Computed values

When MgGeO3 in R3c is calculated with r²SCAN+rVV10, the cell volume V (hexagonal axes) is 282.3 Å³ and the number of formula units Z is 6.
We ran HSE06 on barium neodymium iron oxide (Ba₂Nd₂Fe₄O₁₁) in Cmmm and found that its cell volume V is 482.6 Å³, its number of atoms in the cell is 38 and its volume per atom is 12.70 Å³.
When Sr₂RhAu intermetallic in Fm3̄m is calculated with r²SCAN, the cell volume V is 405.6 Å³ and the number of atoms in the cell is 16.
When ScZrSn intermetallic in P6₃/mmc is calculated with r²SCAN, the cell volume V (6 atoms) is 132.4 Å³.